Calculated properties

## La3Ru7 (P-6m2)
r²SCAN results
unit cell volume: 556.8 Å³
number of formula units Z: 3

## HfTi<sub>2</sub>Au<sub>6</sub> (Immm, No. 71)
r²SCAN results
unit cell volume: 313.7 Å³
number of atoms in the cell: 18

## rock-salt SnS (Fm-3m)
r²SCAN results
unit cell volume: 196.2 Å³
number of formula units Z: 4

## CdGaAlSe<sub>2</sub>TeS (P1, No. 1)
PET-OMAD-S+D3(BJ) (machine-learned potential) results
cell volume (21 atoms): 521.3 Å³
volume per atom: 24.82 Å³

## HfZrTiNi2Pd2As4 (Pm)
r²SCAN results
unit cell volume (11 atoms): 181.9 Å³
volume per atom: 16.54 Å³

## ZrTaHf<sub>2</sub> (Fm-3m, No. 225)
LDA results
unit cell volume: 314.1 Å³
number of formula units Z: 4
volume per atom: 19.63 Å³

## MoPd (Pmma, No. 51)
GGA-PBEsol results
unit cell volume: 58.76 Å³
number of atoms in the cell: 4

## TaInS<sub>2</sub> (P-6m2, No. 187)
AM05 results
volume of the conventional unit cell: 81.76 Å³
number of formula units Z: 1

## Sr<sub>3</sub>Co<sub>2</sub>NbO<sub>9</sub> (C2, No. 5)
r2SCAN+U results
unit cell volume (Z = 2): 363.3 Å³

## NaInSiO<sub>4</sub> (I-4, No. 82)
r²SCAN results
conventional cell volume: 211.5 Å³
number of atoms in the cell: 14

## 3R-MoS<sub>2</sub>
r2SCAN+D3(BJ) results
volume of the unit cell (hexagonal axes, 9 atoms): 160.3 Å³

## Rb<sub>2</sub>AgRhCl<sub>6</sub> (P-3m1, No. 164)
r2SCAN+rVV10 results
unit cell volume (Z = 1): 266.5 Å³
volume per atom: 26.65 Å³